DFT results

| crystal | symmetry | case | functional | mean relative phonon linewidth at 300 K (BTE, r2SCAN+U, one element's mass changed) [%] | fraction of κ_L due to wave-like tunneling at 300 K from the r2SCAN+U Boltzmann transport equation with one element's atomic mass altered [%] | 4ph share of the total scattering rate of heat-carrying phonons at 300 K (r2SCAN+U phonon BTE, mass substitution on one element) [%] | phonon MFP at 50% κ_L accumulation at 300 K from the r2SCAN+U BTE with the atomic mass of one element modified [nm] |
|---|---|---|---|---|---|---|---|
| CrSbO4 | I41md | temperature: 300, mass of: Sb, mass: 52.0 | Boltzmann equation in r2SCAN+U, with Sb's mass set to 52 | 0.53 | 2.05 | 3.0 | 87.3 |